DFT results

Crystal  Symmetry  Functional  Static refractive index n(0)  Electronic part of the relative permittivity (εel)  Refractive index at 589 nm  Abbe value  Direct optical absorption onset E_onset at 1 μm⁻¹ [eV]  Calculated energy difference ΔE (absorption onset minus band gap) [eV]
Sr4Al6O12Se  I-43m  r2SCAN shifted to the HSE06 gap  1.66  2.76  1.69  30  4.15  0.03